Computed values

Q: What does r²SCAN+rVV10 give for Na4CP2O7·2H2O in P-4?
A: The Pugh's ratio B/G is 1.91, the speed of longitudinal sound waves is 5.51 km s⁻¹, the transverse sound velocity is 3.06 km s⁻¹, the average speed of sound is 3.41 km s⁻¹, the θ_D is 454 K and the theoretical minimum κ_L is 1.3 W m⁻¹ K⁻¹.